Calculated properties

[r2SCAN shifted to the HSE06 gap] Ag₂CuZnF₆ (space group P2₁/c): refractive index at 589 nm (at 48° from c) = 1.65, refractive index at 589 nm (at 26° from b) = 1.69, refractive index at 589 nm (at 30° from a) = 1.70
[DFT-r2SCAN] K3NaCr2O8 (space group C2/c): distance to the next valence band = 0.00 eV